First-principles data

| crystal | symmetry | system | theory | remark | b-axis lattice thermal conductivity at room temperature (BTE, r2SCAN) with the atomic mass of one element changed [W/m·K] | κL along c at room temperature (r2SCAN BTE, mass of one atomic species changed) [W/m·K] |
|---|---|---|---|---|---|---|
| NaGd₄S₅ | I4/m, tetragonal | temperature: 300, mass of: S, mass: 128.0 | Boltzmann equation in r2SCAN, with S's mass set to 128 | without scattering by electrons or spins; metallic, and in good metals electrons carry most of the heat; the lattice part leaves out scattering by electrons, so may be too high | 11.79 | 17.43 |